Calculated properties

Within DFT (PBE), NiCuAl2 [P4/mmm] is found to have a minimum optical phonon frequency ω_min at the Γ point (imaginary modes negative) of 143.0 cm^-1.